According to r²SCAN+rVV10, stannite Cu2ZnGeS4 (I-42m) has a ρ of 4.46 g/cm³, an energy relative to the most stable decomposition products of -2 meV atom⁻¹ and a crystal binding energy relative to isolated atoms of 3.85 eV atom⁻¹. Experiment gives it a density of 4.354 g/cm³ (stannite, 300 K, X-ray).
At the r2SCAN meta-GGA level, tetragonal Zn5Ga4 (#139) (remark: elastically unstable) shows a ρ of 6.81 g/cm³.